* HfW2S8 (P-3m1): PET-OMAD-S+D3(BJ) (machine-learned potential) unit cell volume 255.3 Å³, number of atoms in the cell 11, volume per atom 23.21 Å³
* ScTiTaO6 (P-31c): SevenNet-0 (machine-learned potential) unit-cell volume (Z = 2) 209.7 Å³
* CsMnO2 (C2/c): r2SCAN+U volume of the conventional unit cell 379.0 Å³, number of formula units Z 4
* Zn3In2N4 (P63/mmc): r2SCAN+rVV10 cell volume V (18 atoms) 240.7 Å³, volume per atom 13.37 Å³
* Cd16Zn16OTe31 (Cmm2): HSEsol unit-cell volume (128 atoms) 3854 Å³, volume per atom 30.11 Å³
* NbWMoS6 (Cm): PBE+D3(BJ) cell volume V (Z = 2) 314.8 Å³, volume per atom 17.49 Å³
* Ba4SrAu2O8 (I4/mmm): MACE-MPA-0 (machine-learned potential) unit cell volume 535.4 Å³, number of atoms in the cell 30
* W4Re3CN2 (P-6m2): DFT (r2SCAN) cell volume V (Z = 1) 121.8 Å³
* Mg2BN2Br (P-6m2): r2SCAN+rVV10 unit cell volume (Z = 1) 94.02 Å³
* MgZnO2 (I41/amd): rigid-ion Morse (force field) conventional cell volume 148.6 Å³, number of formula units Z 4, volume per atom 9.288 Å³
* NaCl-type YSe: DFT (PBEsol) unit cell volume 184.4 Å³, number of atoms in the cell 8
* Ti (Im-3m): r2SCAN+SOC volume of the unit cell (2 atoms) 34.37 Å³
* Pb2Mg5S4Se3 (R3m): PET-MAD-S 1.6+D3(BJ) (machine-learned potential) volume of the conventional unit cell (hexagonal axes) 1124 Å³, number of formula units Z 3
* HgIn2PbI3Cl (Cm): DFT (r2SCAN) cell volume 581.4 Å³, number of formula units Z 2
* Pb2ZnI6 (P-31m): HSE06+D3 unit cell volume 369.5 Å³, number of formula units Z 1
* Na2B4O6(C2O4) (P1): DFT (r2SCAN) unit cell volume (Z = 1) 212.2 Å³
* MgRh4Zn2Ge (P4/mmm): DFT (r2SCAN) unit cell volume (8 atoms) 109.0 Å³
* Ga5Te3S2 (I4/mmm): DFT (PBEsol) cell volume V 442.4 Å³, number of formula units Z 2
* ScTaO3S (C2/m): r2SCAN+rVV10 unit-cell volume 323.8 Å³, number of formula units Z 4, volume per atom 13.49 Å³
* CoZnSb (F-43m): hybrid DFT (HSE06) conventional cell volume 198.6 Å³, number of atoms in the cell 12
* BaMgHg2Al2 (P-3m1): DFT-LDA conventional cell volume (6 atoms) 141.5 Å³
* HfNb2Au (P4/mmm): DFT (PBEsol) unit cell volume 72.93 Å³, number of formula units Z 1
* CsPbBr3 (I4/mcm): DFT-LDA unit cell volume (Z = 4) 738.7 Å³
* Mg3WO6 (R-3): DFT (r2SCAN) unit cell volume (hexagonal axes) 651.0 Å³, number of atoms in the cell 60